In experiments on BaTiO3 (tetragonal, P4mm), the size of the birefringence is 0.073 (single crystal, 293 K, average of four crystals, optically negative). rhombohedral BaTiO3 in R3m was studied in DFT-r2SCAN (remark: doubtful: two programs disagree under PBEsol), where its refractive index difference n_e − n_o equals -0.110.

Sr2H3Br in P-3m1 was studied in r2SCAN+D3(BJ) (remark: doubtful), where its refractive index difference n_e − n_o equals -0.075.